Simulation summary

1. Sn3TeSe8, Bi substituting for Se (next to 3 Sn) in a sheet, 1 in 24: HSE06 (remark: doubtful) vacuum work function 5.9 eV